Simulation summary

rhombohedral NaSnAs (R3m, #160) was studied in r²SCAN+rVV10, where its unit cell volume (hexagonal axes, 9 atoms) equals 246.9 Å³. Within GGA-PBEsol, monoclinic RuNi3Ge2Si2 (Pm, #6) is found to have a unit cell volume (Z = 1) of 102.8 Å³.